DFT results

P63/mmc MoTe2(0001) on Fm-3m GeTe(100) by r2SCAN+rVV10 with HSE06 band edges -> valence band step from the substrate to the film -0.76 eV, conduction band step from the substrate to the film 0.17 eV
P3$_{2}$21 CaIr$_{2}$P$_{2}$(10-10)/F-43m CdTe(110) stack by r2SCAN+rVV10 with HSE06 band edges -> valence band step from the substrate to the film 1.08 eV, conduction band step from the substrate to the film 0.46 eV
R-3m Cs2O(0001) on R-3m YOF(0001) by r2SCAN+rVV10 with HSE06 band edges -> valence band step from the substrate to the film 5.06 eV, conduction band step from the substrate to the film 0.67 eV
I4/mmm Ba$_{2}$SnO$_{4}$(001)/C2/c V$_{2}$Se$_{9}$(110) stack by r2SCAN+rVV10 with HSE06 band edges -> valence band step from the substrate to the film -0.44 eV, conduction band step from the substrate to the film 2.45 eV